formula; symmetry; case; functional; result
In2HfO5; Pnma; -; HSE06; calculated Eg (direct) 3.17 eV
Al4SbAs3; P-43m; p-type conduction; PBEsol on HSE06 bands + spin-orbit coupling; phonon cutoff energy 48 meV